Computed values

Co(C10H8N2)(C2O4) [C2]
functional: r2SCAN+rVV10
mean phonon frequency ⟨ω⟩ for N atoms: 727 cm-1
mean phonon frequency ⟨ω⟩ for H atoms: 1678 cm-1
mean phonon frequency ⟨ω⟩ for Co atoms: 217 cm-1
mean phonon frequency ⟨ω⟩ for C atoms: 874 cm-1
mean phonon frequency ⟨ω⟩ for O atoms: 511 cm-1

SrMgSi [Pnma]
functional: r2SCAN meta-GGA
centroid of the phonon DOS: 177 cm-1
Debye temperature from the first moment of the phonon density of states: 340 K
maximum phonon gap width Δω_max: 16 cm-1
zero-point vibrational energy (ZPVE): 33.0 meV/atom
specific heat at constant volume at 298 K: 0.499 kJ/(kg K)